DFT results

WPt$_2$In intermetallic (space group P4/mmm) by DFT (PBEsol) => volume 16 Å3/atom
ScMn$_6$GaSn$_5$ intermetallic (space group P$\bar{6}$m2) by DFT (r2SCAN) => volume dependence of the magnetic moment, ∂ln m/∂ln V 0.95, bulk modulus 66.0 GPa
ordered Mg$_{0.5}$Cd$_{2.5}$As$_2$ (space group Pmmn) by r2SCAN+rVV10 => MFP below which phonons contribute 50% of κ$_{lat}$ at room temperature (r²SCAN, BTE) 5.4 nm, fractional four-phonon contribution to the inverse lifetime of heat-carrying phonons at room temperature from Boltzmann transport theory at the r2SCAN level 26.5 %
strontium iron palladium oxide (Sr$_3$Fe$_2$PdO$_9$) (space group P$\bar{3}$m1) by r2SCAN+U (remark: has imaginary modes; without LO-TO splitting) => highest-frequency Γ mode without LO–TO splitting 640 cm^-1
Cu1 In5 S4 Se4 (space group P$\bar{4}$2m) by r2SCAN+rVV10 => phonon contribution to the Helmholtz free energy (T = 50 K) 29 meV atom⁻¹, phonon contribution to the Helmholtz free energy (T = 100 K) 24 meV atom⁻¹, phonon contribution to the Helmholtz free energy (T = 200 K) 1 meV atom⁻¹, phonon contribution to the Helmholtz free energy (T = 298 K) -32 meV atom⁻¹, phonon contribution to the Helmholtz free energy (T = 600 K) -178 meV atom⁻¹, phonon contribution to the Helmholtz free energy (T = 1000 K) -429 meV atom⁻¹
As2 O1 S2 (space group Cmc2$_1$) by HSE06+D3(BJ) => calculated energy gap 1.7 eV
gadolinium molybdenum oxide (Gd$_3$MoO$_7$) (space group P2$_1$2$_1$2$_1$), temp. 300 K by r2SCAN+U => lattice thermal conductivity κ$_L$ 1.7 W/m·K, isotopically pure lattice thermal conductivity 1.7 W/m·K, lattice contribution to the thermal conductivity with 100 nm grains 1.4 W/m·K, lattice thermal diffusivity α$_L$ 0.70 mm²/s, ρc_v 2.48 MJ/(m³ K), specific-heat-weighted anharmonic phonon linewidth in percent of frequency 3.9
C26H16N4O4 (space group P-1) by r2SCAN+rVV10 => electron mass parallel to the a-axis 1.0 m0, m$_e$* at 7° from b 13 m0, effective electron mass at 6° to the ab-plane normal 50 m0
ZrFe$_5$Al$_7$ intermetallic (space group Imm2) by DFT (r2SCAN) (remark: metallic, and in good metals electrons carry most of the heat) => K/G 1.41, longitudinal wave speed c$_L$ 7.00 km/s, sound velocity v$_T$ (shear mode) 4.23 km/s, average speed of sound 4.67 km/s, Debye temperature (Θ$_D$) 577 K, minimum lattice thermal conductivity κ$_{min}$ 1.5 W/m·K
pyrite-type GeN$_2$ by hybrid DFT (HSE06) (remark: without LO-TO splitting) => highest-frequency Γ mode without LO–TO splitting 1047 cm^-1
SrAg2Zn (space group Pnma) by DFT (r2SCAN) => EFG V$_{zz}$ (Zn) 4.26 ×10²¹ V/m², quadrupole asymmetry parameter for zinc 0.20, magnitude of e²qQ/h at the Zn site 12.6 MHz, position of the highest-frequency peak in the zinc NQR spectrum 3.75 MHz
geikielite (magnesium titanate) (space group R$\bar{3}$), Mg interstitial, growth conditions giving the lowest defect formation energy by r2SCAN with HSE06 band edges (remark: further charges may be stable) => formation energy at the VBM for charge state +2 -6.50 eV, formation energy at the VBM for charge state +1 -2.25 eV, formation energy at the VBM for charge state 0 1.97 eV